- WSnO4 [Pnna, #52]: LDA volume of the unit cell (Z = 4) 314.0 Å³
- BaCdO2 [Pnma, #62]: PBE cell volume (Z = 4) 278.7 Å³
- VZn3 [Pm-3m, #221]: WC volume of the unit cell (4 atoms) 52.77 Å³, volume per atom 13.19 Å³
- K2Ba5Pt4Zn4C12 [P-3m1, #164]: r2SCAN+rVV10 unit cell volume (27 atoms) 536.0 Å³
- Na3W2Mo2O12 [P4/mmm]: r²SCAN unit cell volume 228.2 Å³, number of atoms in the cell 19
- RuIrPd2 [R3m]: r²SCAN unit cell volume (hexagonal axes) 172.6 Å³, number of atoms in the cell 12
- InAl3As3P [Amm2, #38]: GFN1-xTB (tight binding) unit cell volume 362.6 Å³, number of formula units Z 2
- Ba3ZrO5 [Amm2]: r²SCAN unit cell volume (18 atoms) 327.2 Å³, volume per atom 18.18 Å³
- HfSiC2 [P3m1, #156]: r²SCAN cell volume 157.2 Å³, number of atoms in the cell 12
- PdTe5 [C2/m]: PBEsol conventional cell volume (Z = 2) 329.9 Å³
- Li2CdGeO4 [Pmn21]: r²SCAN cell volume 186.4 Å³, number of formula units Z 2
- In2Ga2AsSb3 [Pm, #6]: MS2 unit cell volume 238.6 Å³, number of atoms in the cell 8
- monoclinic Ag3VO4: r2SCAN+U unit cell volume (Z = 4) 462.7 Å³
- Ta3NbO10 [Cm, #8]: vdW-DF unit-cell volume 402.8 Å³, number of formula units Z 2
- ScAl3 [R-3m, #166]: r²SCAN volume of the conventional unit cell (hexagonal axes, 36 atoms) 616.7 Å³
- monoclinic GaAlO3: PET-OMAD-S+D3(BJ) (machine-learned potential) cell volume 194.8 Å³, number of atoms in the cell 20, volume per atom 9.740 Å³